Calculated properties

Crystal  Symmetry  Case  Method  Result
Ca7O39Si16  #148  -  r2SCAN meta-GGA  clamped-ion dielectric permittivity ε(∞) 2.25; minimum optical phonon frequency at q = 0 11 cm⁻¹; ω_max(Γ) with LO–TO splitting 1249 cm⁻¹
Te4V3  #12  neutral vanadium monovacancy (v_{V}), site 2a at 0 0 0, V-rich  r2SCAN meta-GGA  ΔEf 1.06 eV
MnS (manganese(II) sulfide)  #164  -  r2SCAN+rVV10  magnetisation μ₀M with spins free to rotate 0.00 T; net magnetic moment per magnetic atom with unconstrained spin directions 0.00 μ_B
In3RhSc3Sn2  #189  -  GGA-PBEsol  average volume per atom 21.3 Å³/atom